Simulation summary

With r²SCAN, we obtain for HfZrPd4Al2 (P-6m2) a main component Vzz of the EFG tensor at Hf of -18.6 ×10²¹ V/m², a quadrupole asymmetry parameter for hafnium of 0.00, an abs(CQ) for Hf of 1512 MHz, a highest ν_NQR(Hf) of 324 MHz, a main component Vzz of the EFG tensor at Zr of -7.58 ×10²¹ V/m² and a quadrupole asymmetry parameter for zirconium of 0.00.